Simulation summary

Compound & Space group & Case & experimental value & Theory & Remark & Result \\
\hline
orthorhombic Nb1 Ru2 Ta2 W1 & Cmmm & at 5 GPa & - & DFT (PBEsol) & without LO-TO splitting & highest Γ-point phonon frequency 250 cm-1 \\
CH3N4NaO2 & P21/c & - & - & hybrid DFT (HSE06) & - & high-frequency dielectric constant 2.39; real part of the refractive index 1.55; n_max − n_min 0.223; reflectivity below the band gap 0.046; clamped-ion polarisability 8.03 Å³ per formula unit \\
rhombohedral Ta2 W3 & R-3m & -4.5% uniaxial strain along [0001] & - & AM05 & - & density of states within about 0.2 eV of the Fermi energy 0.505 states/eV per atom; strain energy 35.59 meV atom⁻¹; uniaxial normal stress (compression negative) -16.81 GPa \\
tetragonal Ag2 Mg1 Sn1 & P4/mmm & - & - & DFT (r2SCAN) & - & width of the hyperbolic region 0.00 eV; average interband ε₂ between 800 and 2500 nm 27 \\
trigonal ordered Hg0.25Zn0.75S0.5Te0.5 & P3m1 & - & - & SevenNet-l3i5 (machine-learned potential) & - & average volume per atom 27 A^3/atom \\
RaSr3Mn4O12 & P-6m2 & - & - & DFT (r2SCAN) & - & Weiss temperature -387 K \\
orthorhombic Ce2 Cu1 Ge6 & Amm2 & - & - & DFT (r2SCAN) & - & saturation magnetic polarisation Js 0.055 T; spin polarisation at the Fermi level 33 % \\
interface between Al3Sc(111) and BN(0001) (layered boron nitride type) & - & - & - & r²SCAN+rVV10 with HSE06 band edges & - & barrier height ΦBn 3.05 eV \\
orthorhombic Ge4 Ir1 La2 Pd1 & Amm2 & - & - & DFT (r2SCAN) & - & volume-normalised absorption cross-section of a small spherical particle in water over 400–700 nm 18 μm²/μm³; volume-normalised absorption cross-section of a small spherical particle in water over 700–1350 nm 7.2 μm²/μm³ \\
tetragonal Al2 C1 S1 & I-42d & - & - & PBEsol+D3 & - & electron effective mass 0.31 m_0 \\
tetragonal ordered Ba0.5Ca0.5ScF5 & I4/mmm & at 300 K & - & DFT (r2SCAN) & - & lattice thermal conductivity κL of an individual 100 nm crystallite along the a axis 1.9 W m⁻¹ K⁻¹; lattice thermal conductivity κL of an individual 100 nm crystallite along the b axis 1.9 W m⁻¹ K⁻¹; phonon thermal conductivity in the c direction inside one 100 nm grain 1.6 W m⁻¹ K⁻¹ \\
orthorhombic Au4 Ca1 La1 & Imm2 & - & - & DFT (r2SCAN) & - & calculated band gap 0.0 eV \\
hexagonal GeSb4Te7 & P-3m1 & +3% shear strain between [0001] and [1-100] & - & r²SCAN+rVV10 & - & average nearest-neighbor distance 2.996 Å; shortest Te–neighbor distance in the first coordination shell 2.965 Å; longest Te–neighbour distance in the first coordination sphere 3.181 Å \\
BaMoFeP2 & I-4m2 & - & - & DFT (r2SCAN) & metallic, and in good metals electrons carry most of the heat & ratio of bulk to shear moduli (K/G) 2.02; longitudinal elastic wave velocity (vl) 4.91 km/s; transverse sound velocity 2.68 km/s; mean sound speed 2.99 km/s; characteristic Debye temperature Θ 328 K; minimum lattice contribution to the thermal conductivity 0.77 W m⁻¹ K⁻¹ \\
rhombohedral Co1 O6 Sc1 Sr3 & R-3c & - & - & r²SCAN+U shifted to the HSE06 gap & - & direct absorption edge (α = 1 μm⁻¹) 4.77 eV; calculated offset of the absorption onset above the band gap 0.18 eV; direct absorption edge (α = 10 μm⁻¹) 4.96 eV; direct absorption coefficient at 589 nm 0.00 per μm; η_max of an ideal 0.5 μm thick solar cell (direct transitions only) 0.0 % \\
tetragonal Cu2 Ge1 Mg1 Se4 & I-42m & - & - & hybrid DFT (HSE06) & - & electron effective mass 0.15 m_0 \\
triclinic Ag2 Br2 Hg1 I2 & P1 & +0.75% biaxial strain in the (010) plane & - & mTASK & - & calculated band gap 2.3 eV \\
monoclinic Fe1 O8 P2 Sn1 & P2_1/m & (10-1)-oriented surface, top layer 2 O, then SnO, from the bulk band edges & - & hybrid DFT (HSE06) & - & surface electron affinity (EA) 4.3 eV \\
orthorhombic Ge1 O2 & Fddd & - & Ge1 O2 (rutile, P42/mnm): band gap = 4.68 eV & hybrid DFT (HSE06) & - & calculated band gap 5.4 eV \\
cubic HfN(100) on cubic RbI(100) & - & - & - & r²SCAN+rVV10 with HSE06 band edges & this method failed a lab check: a barrier's change between two metals on one substrate & barrier height ΦBn 0.232 eV; barrier height ΦBp 4.37 eV \\
Li3CrV2Se6 & C2/m & - & - & hybrid DFT (HSE06) & - & calculated band gap 0.8 eV \\
4H-SiC & - & Ge_C defect, site 2b at 1/3 2/3 0.44 & - & hybrid DFT (HSE06) & - & full width at half maximum of the emission band at 300 K for electron capture at charge +1 0.40 eV \\
monoclinic As4 Ca3 In2 & C2/m & - & - & DFT (PBEsol) & - & GH 21.33 GPa; isotropic Young's modulus in the Voigt–Reuss–Hill (VRH) scheme 55.38 GPa; Poisson's ratio (Hill) 0.298; polycrystalline longitudinal sound velocity 3.907 km/s; isotropic aggregate VS 2.095 km/s; elastic Debye temperature θD 239.3 K \\
DyCu3Mn4O12 & Im-3 & - & - & r²SCAN+U & - & elastic constant C11 359 GPa; elastic constant C12 153 GPa; elastic constant C44 113 GPa \\